Simulation summary

At the DFT-r2SCAN level, orthorhombic Mg$_{2}$SnGeN$_{4}$ (space group Pmn2$_{1}$, No. 31) shows a cell volume V (16 atoms) of 203.8 Å³.
According to r2SCAN+rVV10, orthorhombic Ca$_{3}$In$_{2}$P$_{4}$ (space group Pnnm, No. 58) has a conventional cell volume (18 atoms) of 426.1 Å³.
At the rev-vdW-DF2 level, rhombohedral GST-124 (space group R3m, No. 160) shows a unit cell volume (hexagonal axes, 21 atoms) of 654.6 Å³.
At the DFT-PBE level, tetragonal Ni$_{2}$NCl (space group P4$_{2}$, No. 77) shows a unit-cell volume (16 atoms) of 232.8 Å³.
According to SCAN+rVV10, tetragonal Pb$_{3}$S$_{2}$Se (space group I4/mmm, No. 139) has a unit cell volume of 324.8 Å³ and a number of atoms in the cell of 12.
At the r2SCAN+rVV10 level, Y8HfN8F2 (space group R3m) shows a unit-cell volume (hexagonal axes) of 797.4 Å³, a number of formula units Z of 3 and a volume per atom of 13.99 Å³.
At the PET-MAD-S 1.6+D3(BJ) (machine-learned potential) level, monoclinic AsPTe$_{3}$ (space group C2/m, No. 12) shows a unit cell volume of 537.7 Å³ and a number of formula units Z of 4.
According to PET-OMat-S (machine-learned potential), AgNi2Cu3 (space group P6/mmm) has a cell volume (Z = 1) of 79.60 Å³ and a volume per atom of 13.27 Å³.
According to PET-OMAD-S (machine-learned potential), Mg3Pb4Se7 (space group C2/m) has a cell volume V of 700.4 Å³, a number of atoms in the cell of 28 and a volume per atom of 25.01 Å³.
According to DFT-r2SCAN, rhombohedral Rh$_{2}$Cu$_{5}$ (space group R$\bar{3}$m, No. 166) has a volume of the conventional unit cell (hexagonal axes, 21 atoms) of 258.3 Å³.
At the r2SCAN+U level, Ce2BrCl5 (space group Pm) shows a volume of the unit cell of 217.6 Å³ and a number of formula units Z of 1.
At the r2SCAN+rVV10 level, orthorhombic Fr$_{2}$Pd$_{3}$Te$_{4}$ (space group Fmmm, No. 69) shows a volume of the conventional unit cell of 1212 Å³ and a number of atoms in the cell of 36.
According to DFT-r2SCAN, monoclinic Sr$_{6}$Cu(CN$_{2}$)$_{2}$N$_{3}$ (space group P2$_{1}$/c, No. 14) has a unit-cell volume of 557.1 Å³ and a number of formula units Z of 2.
According to MACE-MPA-0 (machine-learned potential), orthorhombic Co$_{2}$NiAgAl$_{4}$ (space group Pmm2, No. 25) has a unit-cell volume (Z = 1) of 102.8 Å³ and a volume per atom of 12.84 Å³.
At the rev-vdW-DF2 level, tetragonal bismuth copper selenium oxide (space group P4/nmm, No. 129) shows a unit cell volume of 139.6 Å³ and a number of formula units Z of 2.
According to DFT-r2SCAN, trigonal Mg$_{8}$Hg$_{4}$Ti$_{8}$O$_{11}$ (space group P$\bar{3}$m1, No. 164) has a unit cell volume of 381.0 Å³ and a number of formula units Z of 1.
At the DFT-PBE level, defect chalcopyrite cadmium indium telluride (space group I$\bar{4}$, No. 82) shows a unit cell volume of 522.3 Å³ and a number of formula units Z of 2.
At the DFT-r2SCAN level, trigonal NiZn$_{2}$Al (space group P3m1, No. 156) shows a unit cell volume (Z = 2) of 109.0 Å³ and a volume per atom of 13.63 Å³.
According to SevenNet-0 (machine-learned potential), rhombohedral Rb$_{2}$LiInCl$_{6}$ (space group R$\bar{3}$m, No. 166) has a cell volume (hexagonal axes) of 1684 Å³ and a number of formula units Z of 6.
At the DFT-PBEsol level, orthorhombic ScSnSbTe$_{4}$ (space group F222, No. 22) shows a cell volume of 876.3 Å³, a number of formula units Z of 4 and a volume per atom of 31.30 Å³.
At the DFT-PBE level, rutile zinc difluoride (space group P4$_{2}$/mnm, No. 136) shows a unit cell volume (Z = 2) of 73.20 Å³.
At the r2SCAN+rVV10 level, triclinic (C$_{8}$H$_{6}$O$_{4}$)(C$_{4}$H$_{4}$N$_{2}$) (space group P$\bar{1}$, No. 2) shows a volume of the unit cell (28 atoms) of 254.2 Å³ and a volume per atom of 9.080 Å³.
At the DFT-PBEsol level, tetragonal NbTiN$_{2}$ (space group P4/mmm, No. 123) shows a unit-cell volume of 39.81 Å³ and a number of atoms in the cell of 4.
According to DFT-r2SCAN, tetragonal TiPd$_{4}$Al$_{5}$ (space group P4/mmm, No. 123) has a volume of the unit cell of 146.0 Å³ and a number of atoms in the cell of 10.
At the DFT-r2SCAN level, LiCaMn6O8 (space group Fm-3m) shows a unit cell volume (64 atoms) of 678.4 Å³ and a volume per atom of 10.60 Å³.
At the PBE+U level, orthorhombic SrYNiO$_{4}$ (space group Pnma, No. 62) shows a unit cell volume (28 atoms) of 359.0 Å³ and a volume per atom of 12.82 Å³.
According to DFT-HSE06, Cu2InGaSe2O2 (space group Fmm2) has a unit-cell volume of 559.0 Å³ and a number of formula units Z of 4.
According to r2SCAN+rVV10, cubic cadmium(II) selenide (space group Pa$\bar{3}$, No. 205) has a conventional cell volume (16 atoms) of 411.2 Å³ and a volume per atom of 25.70 Å³.
According to r2SCAN+U, Li4FeSnO6 (space group C2) has a unit cell volume of 222.0 Å³ and a number of atoms in the cell of 24.
At the DFT-r2SCAN level, orthorhombic Y$_{7}$GaS$_{5}$ (space group Cmcm, No. 63) shows a unit cell volume of 1178 Å³ and a number of atoms in the cell of 52.
At the vdW-DF2 level, hexagonal Zr$_{3}$NiLiCuAl$_{3}$ (space group P$\bar{6}$2c, No. 190) shows a unit cell volume of 314.0 Å³, a number of formula units Z of 2 and a volume per atom of 17.45 Å³.
At the DFT-r2SCAN level, orthorhombic Sc$_{5}$Ir$_{2}$Ga$_{5}$ (space group Immm, No. 71) shows a unit cell volume (24 atoms) of 432.7 Å³.